When TiCu2 (space group Cmcm) is calculated with EAM (force field) (remark: doubtful: it relaxed to a cell whose proportions differ from the given one's by over 8%), the volume of the unit cell is 166.6 Å³ and the number of formula units Z is 4.
When Co3Ni (space group P63/mmc) is calculated with PET-OMat-S (machine-learned potential), the cell volume (8 atoms) is 86.20 Å³.
We ran DFT (r2SCAN) on Ca3AlN (space group Pm-3m) and found that its unit-cell volume is 117.2 Å³, its number of atoms in the cell is 5 and its volume per atom is 23.45 Å³.
When NbVNiPt (space group Pmmm) is calculated with DFT (r2SCAN), the conventional cell volume is 56.00 Å³ and the number of atoms in the cell is 4.